When ML SnSe on a CuZn(110) electrode is calculated with r2SCAN+rVV10, the unrelaxed work of separation is 0.967 J/m², the spacing is 2.583 Å, the work function of the contact is 4.799 eV and the change of vacuum level on adding the sheet is -0.535 eV. When ML MoSSe (Se side down) on an Al(111) electrode is calculated with r2SCAN+rVV10, the unrelaxed work of separation is 0.396 J/m², the spacing is 3.331 Å, the work function of the contact is 4.175 eV and the change of vacuum level on adding the sheet is 0.900 eV. We ran r2SCAN+rVV10 on monolayer GaTe on Pd(111) and found that its unrelaxed work of separation is 1.45 J/m², its spacing is 2.35 Å, its work function of the contact is 5.37 eV and its change of vacuum level on adding the sheet is -0.899 eV. We ran r2SCAN+rVV10 on ML MoSe2 on a VTe2 electrode and found that its unrelaxed work of separation is 0.286 J/m², its spacing is 3.67 Å, its work function of the contact is 4.840 eV and its change of vacuum level on adding the sheet is 0.020 eV.